The (010) surface of CsMn2V2O7Cl in Pma2 (ending in half a plane of Mn2Cl2 over Cs, from the bulk band edges) was studied in HSE06, where its surface ionization potential (IP) equals 6.40 eV. GdPtSb(100) surface in F-43m, no. 216 (outermost layer a half layer of Pt, subsurface GdSb, from the bulk band edges) was studied in HSE06, where its surface ionization potential (IP) equals 3.92 eV.